DFT results

When Co3Ga2RhV2 (Pn-3m, #224) (double counting: fixed, bands: pbesol, kelvin: 600) is calculated with PBEsol+DMFT at 600 K with a fixed double counting, the magnetic-ion character at the poorer band edge in DMFT, set to 0 if gapless or if a wide band determines the gap is 0.00 % and the electronic heat capacity coefficient by DMFT is 76.8 mJ/(mol K²).

When YMnF5 (C2/c) is calculated with r2SCAN+U, the CV at 50 K is 37.8 J/(mol K), the CV at 100 K is 84.7 J/(mol K), the CV at 200 K is 133.0 J/(mol K), the CV at 298 K is 152.6 J/(mol K), the CV at 600 K is 168.7 J/(mol K) and the CV at 1000 K is 172.2 J/(mol K).

We ran PBEsol, quasi-harmonic to first order, at constant pressure, with the electrons' part, if any on Be5Mg6O24Si6Zn (P1, #1) and found that its constant-pressure heat capacity at 300 K calculated with PBEsol is 668 J/(mol K).

When In2Pd5Sb (I4/mmm, #139) is calculated with r²SCAN, the formation energy relative to the convex hull is 83 meV/atom, the E_coh per atom is 3.94 eV/atom, the DOS at the Fermi level is 0.42 per eV per atom, the unenhanced Sommerfeld coefficient γ is 7.92 mJ/(mol K²), the ρ is 10.79 g/cm^3 and the E_form (SOC) is -0.449 eV/atom.